First-principles data

formula	theory	11 component of the elastic stiffness tensor in Voigt notation [GPa]	12 component of the elastic stiffness tensor in Voigt notation [GPa]	13 component of the elastic stiffness tensor in Voigt notation [GPa]	22 component of the elastic stiffness tensor in Voigt notation [GPa]	23 component of the elastic stiffness tensor in Voigt notation [GPa]	33 component of the elastic stiffness tensor in Voigt notation [GPa]
zinc silicate-III	r²SCAN	138	74.6	49.3	143	59.8	141